Crystal & Space group & Functional & Result \\
\hline
Y$_2$PtTe (yttrium platinum telluride) & R$\bar{3}$m & GGA-PBEsol & volume of the conventional unit cell (hexagonal axes, 12 atoms) 313.0 Å³ \\
ScNb$_2$VB$_4$ (scandium niobium vanadium boride) & Pm & SevenNet-0 (machine-learned potential) & volume of the conventional unit cell 90.26 Å³; number of formula units Z 1; volume per atom 11.28 Å³ \\
InScO$_3$ (indium scandium oxide) & R$\bar{3}$c & WC & cell volume (hexagonal axes, 30 atoms) 368.1 Å³ \\
In2O3 & Pbcn & SevenNet-0 (machine-learned potential) & unit-cell volume (20 atoms) 257.2 Å³; volume per atom 12.86 Å³ \\
K$_2$MgSn intermetallic & P6$_3$/mmc & r²SCAN & conventional cell volume 291.3 Å³; number of formula units Z 2 \\
CeNiIn intermetallic & P$\bar{6}$2m & r²SCAN & unit cell volume 189.8 Å³; number of atoms in the cell 9 \\
Ni2TeS & I-42d & r²SCAN & unit cell volume 288.2 Å³; number of atoms in the cell 16; volume per atom 18.01 Å³ \\
chalcopyrite GaAlAs2 & I-42d & r2SCAN+rVV10 & volume of the conventional unit cell 361.9 Å³; number of formula units Z 4 \\
SrCu2As2 & I4/mmm & GGA-PBEsol & volume of the conventional unit cell 184.0 Å³; number of atoms in the cell 10; volume per atom 18.40 Å³ \\
ZrO2 & P42/nmc & PBEsol+SOC & unit cell volume (Z = 2) 66.60 Å³; volume per atom 11.10 Å³ \\
MoPt$_4$ intermetallic & I4/m & r²SCAN & unit cell volume (Z = 2) 151.9 Å³ \\
Fe$_3$Rh intermetallic & Fm$\bar{3}$m & r²SCAN & conventional cell volume (Z = 4) 201.1 Å³ \\
K2CdNpS4 & P2/m & r2SCAN+rVV10 & unit cell volume 201.0 Å³; number of atoms in the cell 8 \\
ScAl$_5$N$_6$ (scandium aluminum nitride) & P3m1 & TM & cell volume V (12 atoms) 132.4 Å³ \\
TaTiAl$_2$ intermetallic & I4/mmm & GGA-PBE & cell volume 131.3 Å³; number of formula units Z 2; volume per atom 16.42 Å³ \\
AsNO & I2$_1$2$_1$2$_1$ & GGA-PBEsol & unit cell volume (12 atoms) 181.9 Å³; volume per atom 15.15 Å³ \\